First-principles data

Calculations on Y₂ZrZn₃ (P3̄m1) with r²SCAN yield an elastic constant (C11) of 135 GPa, an elastic constant (C12) of 53.1 GPa, an elastic constant (C13) of 39.9 GPa, an elastic constant (C33) of 145 GPa, an elastic constant (C44) of 30.3 GPa and an elastic constant (C14) of 17.5 GPa.
Calculations on C₆H₁₄N₈O₂ (C2/c) with r2SCAN+rVV10 yield an elastic constant (C11) of 20.6 GPa, an elastic constant (C12) of 2.3 GPa, an elastic constant (C13) of 7.0 GPa, an elastic constant (C22) of 53.2 GPa, an elastic constant (C23) of 24.8 GPa and an elastic constant (C33) of 39.0 GPa.
Calculations on Ti4AlC2Se (P-6m2) with r²SCAN yield an elastic constant (C11) of 326 GPa, an elastic constant (C12) of 69.9 GPa, an elastic constant (C13) of 75.1 GPa, an elastic constant (C33) of 302 GPa and an elastic constant (C44) of 128 GPa.
Calculations on MnCoB (Pmma) with r²SCAN yield an elastic constant (C44) of 196 GPa, an elastic constant (C55) of 159 GPa and an elastic constant (C66) of 190 GPa.
Calculations on Y₄Ti₃O₁₂ (P1̄) with r²SCAN yield an elastic constant (C45) of 5.2 GPa, an elastic constant (C46) of 8.2 GPa and an elastic constant (C56) of -0.7 GPa.
With r²SCAN, we obtain for Pr2Tl (Pmmn) an elastic constant (C44) of 18.1 GPa, an elastic constant (C55) of 12.6 GPa and an elastic constant (C66) of 25.7 GPa.
With r2SCAN+rVV10, we obtain for C18H16CuNa2O16 (P-1) an elastic constant (C44) of 6.6 GPa, an elastic constant (C55) of 36.2 GPa, an elastic constant (C66) of 9.8 GPa, an elastic constant (C14) of -1.9 GPa, an elastic constant (C15) of -6.8 GPa and an elastic constant (C16) of 8.2 GPa.
Calculations on AgSb(PO4)2 (P-3) with r²SCAN yield an elastic constant (C15) of 0.3 GPa.